First-principles data

- orthorhombic Al₈P₇As (space group Amm2, orthorhombic), neutral P monovacancy (site 2 of 5), supercell size: 32 atoms: rMGGAC max. atomic spin moment m_s 0.065 Bohr magnetons